Computed values

NbVGe4 (space group C2/m, No. 12) by r2SCAN -> ρλ along the worst axis 18.8 ×10⁻¹⁶ Ω m²
Ag2Au9Zn (space group P4/mmm) by r2SCAN -> ρλ along the worst axis 10.8 ×10⁻¹⁶ Ω m²
La2Y3S4 (space group C2/m, No. 12) by r2SCAN -> ρλ along the worst axis 26.6 ×10⁻¹⁶ Ω m²
CaAu2SnGe (space group P4/nmm) by r2SCAN -> ρλ along the worst axis 14.5 ×10⁻¹⁶ Ω m²